Within r2SCAN+rVV10, AsNbO4 (space group P-1, triclinic) is found to have a pressure coefficient of the band gap dE_g/dP of -81.9 meV/GPa, a theoretical band gap volume deformation potential of 1.90 eV, a theoretical derivative of the smallest direct gap with respect to ln V of 2.18 eV and a bulk modulus of 23.2 GPa.
Within r2SCAN+rVV10, Br2GeSc2 (space group R-3m, rhombohedral) (at T = 300 K) is found to have a median heat-carrier MFP of 36 nm, a thermal-conductivity-weighted median phonon group velocity of 2.3 km/s and a κ-weighted median phonon relaxation time of 14 ps.